DFT results

Calculations on Ti5O9 [P-1] with HSE06 hybrid DFT yield an elastic modulus E at the HSE06 level of 231 GPa, a modulus of elasticity in shear of 89.1 GPa and a K_HSE06 of 187 GPa.